Simulation summary

compound; symmetry; system; method; remark; result
Fe1 Mg2 O6 W1; P1; -; hybrid DFT (HSE06); -; maximum absolute site-projected moment within Fe spheres 3.37 μ_B
Pd8 Zn2 Zr1; C2/m; -; DFT (r2SCAN); -; "PDOS(EF) of zirconium 4d orbitals per eV per atom of Zr 0.85; PDOS(EF) of palladium 4d orbitals per eV per atom of Pd 0.33; PDOS(EF) of zinc 3d orbitals per eV per atom of Zn 0.010"
CdBe4S2Se3; Imm2; +1.5% uniaxial strain along [010]; DFT (PBEsol); -; "minimum optical phonon frequency ω_min at the Γ point (imaginary modes negative) 49.43 cm-1; average high-frequency dielectric constant 6.237; long-wavelength index of refraction (isotropic average) 2.498"
Ge3 Se2 Te1; P3m1; -; r²SCAN+rVV10 shifted to the HSE06 gap; -; "ordinary refractive index at 589 nm 6.05; refractive index along the c axis at 589 nm 5.80"
Fe6 Ge4 Li1; R-3m; -; DFT (r2SCAN); -; "mean atoms-in-molecules (AIM) charge on Li 0.88 e; mean atoms-in-molecules (AIM) charge on Fe 0.19 e; mean atoms-in-molecules (AIM) charge on Ge -0.51 e"
SrF2(110)/K2S3(100) interface, lattice match 2; -; -; r²SCAN+rVV10; -; "work of separation 0.311 J/m2; shortest nearest-neighbor distance across the interface 2.56 angstrom; interface dipole potential -1.25 eV"
Mg2MnAs2O8; P-1; -; PET-OMat-S (machine-learned potential); -; minimum optical phonon frequency ω_min at the Γ point (imaginary modes negative) -72.18 cm-1
TiPd7; I4/mmm; -; DFT (PBEsol); without LO-TO splitting; highest Γ-point phonon frequency 230 cm-1
Co1 Ni6 Pd5; Pmm2; -; DFT (PBEsol); -; total magnetic moment per atom 0.61 Bohr magnetons per atom
PdGaCl6; P-1; -; DFT (r2SCAN); -; cell volume per atom 21.6 Å³/atom
B20 RuGe; -; ε = +2% along [111], all other strain components zero; DFT (PBEsol); -; minimum optical phonon frequency ω_min at the Γ point (imaginary modes negative) 115.5 cm-1
BaCa2P2; P-3m1; -; r²SCAN+rVV10; -; total magnetic moment per atom 0.00 Bohr magnetons per atom